1. Sc3SnB in Pm-3m: r2SCAN mass per unit volume 4.37 g/cm³, ΔE vs. competing phases -11 meV atom⁻¹, cohesive energy per atom 4.99 eV/atom, density of states at the Fermi level 0.24 per eV per atom